Calculated properties

r2SCAN predicts that Ti$_{2}$MnCoRh$_{2}$Al$_{2}$ in P-4m2 has a bulk elastic modulus of 148 GPa.

r2SCAN+rVV10 predicts that BaSrAgBi in F-43m has a bulk elastic modulus of 33 GPa.